- Hf5SSn3 (P63/mcm): r2SCAN meta-GGA cell volume per atom 20.3 A^3/atom
- AgFe4Pt5 (P4/mmm): r2SCAN meta-GGA computed electronic band gap Eg with SOC included 0.00 eV
- FrNiO2 (Cmce): r2SCAN meta-GGA computed minimum vertical gap between the valence and conduction bands 0.75 eV
- NiScSn (F-43m): MS2 N(E) within ~0.2 eV of EF 0.989 states/eV per atom, average Fermi velocity 3.105 10⁵ m/s
- AcGaNpO6 (P312): r2SCAN meta-GGA energy above the ground-state hull 4 meV per atom, cohesive energy (E_coh) 6.06 eV/atom, crystal density 7.77 g/cm^3, formation enthalpy with spin-orbit coupling -3.006 eV/atom
- Zr2Pt9Sb (P4/mmm): r2SCAN meta-GGA formation enthalpy -0.79 eV/atom
- La2MnS6Zr (P21/c): r2SCAN meta-GGA (remark: without LO-TO splitting) highest-frequency Γ mode without LO–TO splitting 356 cm^-1
- PdTa (P4/nmm): r2SCAN meta-GGA pressure coefficient dω/dp of the highest optical phonon 1.4 cm-1/GPa, Grueneisen coefficient of the highest-lying vibrational mode 1.51, minimum Grüneisen coefficient of vibrational modes with wavenumbers of at least 50 cm-1 1.51, bulk modulus of elasticity 220 GPa
- Cs2HfS2Se (Cmcm): r2SCAN meta-GGA r²SCAN bandgap excluding SOC 2.25 eV
- BrTe2ThTl(110) (P21/m), 8.0 Å film: r2SCAN+SOC surface ionisation energy 5.77 eV
- Cl12RhSbTl4 (P4/mmm): r2SCAN+rVV10 dNN(Rh–Cl) 2.34 angstrom, dNN(Sb–Cl) 2.38 angstrom, dNN(Tl–Cl) 3.25 angstrom
- LaBi (lanthanum monobismuthide) (Fm-3m): HSE06 hybrid DFT computed Eg 0.00 eV [expt.: band gap 0 eV (NaCl type, a metal, no gap)]
- C36Hf6NZr30 (Pm), no spin: r2SCAN meta-GGA cell volume per atom 12.9 A^3/atom
- CuInO5P (Pnma), at 600 K: r2SCAN meta-GGA frequency below which phonons contribute 90% of κL in 100 nm grains 246 cm^-1
- C5H12N2S (P21/c), at 2 GPa: HSEsol computed lowest direct bandgap 5.117 eV, directional harmonic mean hole mass ⟨1/mh*⟩⁻¹ 3.115 m₀
- RbH2PO3 (P21/c), (100) surface, ending in H over P, O, RbO and O, from the bulk band edges: HSE06 hybrid DFT surface ionisation energy 7.81 eV
- AgCrO6Te (Cc): r2SCAN meta-GGA (remark: without LO-TO splitting) highest-frequency Γ mode without LO–TO splitting 690 cm^-1
- GeNTe (Cm): r2SCAN+rVV10 mh* (DOS) 3.0 m₀, effective density of states in the valence band at room temperature 1.3e+20 cm⁻³, energy spacing of the two uppermost valence bands 0.49 eV
- PbIBr (lead bromoiodide) (Pnma), hydrogen interstitial defect (H_i): r2SCAN+rVV10 with HSE06 band edges charge-state transition level (+/−) referenced to the VBM 1.99 eV, charge-state transition level (+/−) under the CBM 1.27 eV
- LiPtGa2 (Fm-3m): r2SCAN meta-GGA position of the reflectivity dip 500 nm, minimum reflectance of the dip 40 %
- Al2Co3Tl (P4/mmm): PET-OMat-S (machine-learned potential) compression modulus 141 GPa
- GeMgO4Rb2 (Pca21): HSE06 hybrid DFT magnetic moment 0.00 μ_B/atom
- TiSeF8 (P21/c): r2SCAN+rVV10 computed minimum vertical gap between the valence and conduction bands 4.99 eV
- CMn2 (P-31m): r2SCAN meta-GGA shear modulus 65 GPa
- KFe(SO4)2·H2O (P21/m): r2SCAN+U and HSE06 low-frequency dielectric constant 7.4
- SrHfO3/BaSnO3 heterojunction, strained to BaSnO3 (001): a dielectric-dependent hybrid+SOC VBM of SrHfO3 relative to BaSnO3 0.0251 eV, computed Eg(SrHfO3) 6.39 eV, computed Eg(BaSnO3) 3.04 eV
- Cd2I8Np (C2/m): r2SCAN+rVV10 mean Cd Bader volume 22.7 Å3, mean Np Bader volume 21.3 Å3, mean I Bader volume 49.0 Å3
- Cs2HfF6 (caesium hexafluorohafnate) (P-3m1): LDA+U computed Eg 7.24 eV
- beta-dipotassium ditelluride: r2SCAN+rVV10 root-mean-square displacement of K along one axis at 298 K 0.178 angstrom, root-mean-square displacement of Te along one axis at 298 K 0.169 angstrom
- Cs2Au2Zn2TeSe3 (Cm): HSE06 hybrid DFT formation enthalpy -0.83 eV/atom
- ZrP2S7 (Fddd), at 600 K: r2SCAN+rVV10 lattice thermal conductivity 1.1 W m-1 K-1, κL (isotopically pure) 1.1 W m-1 K-1, lattice thermal conductivity at a grain size of 100 nm 0.89 W m-1 K-1, lattice component of thermal diffusivity 0.67 mm²/s, constant-volume heat capacity 1.65 MJ/(m³ K), heat-capacity-weighted phonon–phonon linewidth in per cent of frequency 2.8
- breithauptite (NiSb) (P63/mmc): PBEsol+SOC electron–phonon coupling constant λ 0.28, proportion of the total e-ph coupling strength λ carried by the three lowest-lying branches 41 %, superconducting transition temperature 0.00 K, Tc (anisotropic) 0.00 K, electronic heat capacity coefficient renormalised by electron-phonon coupling 2.9 mJ/(K² mol of formula units), DOS at EF summed over both spin channels 0.48 per eV per atom